Formula  Case  Theory  Remark  Vertical transition level (0 → -1) relative to the valence band maximum [eV]  0 → -1 charge transition level below the conduction band bottom, atoms fixed in the relaxed structure of charge state 0 [eV]
Al₂O₃ glass  Yb_Al, mean over sites  HSE06  this method missed its lab check; a learned potential made the glass; often inside a band  6.05  -0.59